formula  method  remark  result
Au2Pb IMC  r²SCAN  -  volume change on forming from the elements -2.11 %; heat of formation -17.88 kJ/mol; energy above competing phases -6.0 kJ/mol
AuSn2-based alloy with site fractions of 2/8 Co on the Au sublattice and 3/16 Al on the Sn sublattice  r²SCAN  it fails the test of stability  volume change on forming from the elements 0.83 %; heat of formation -0.1117 eV/atom; energy above competing phases 0.1264 eV/atom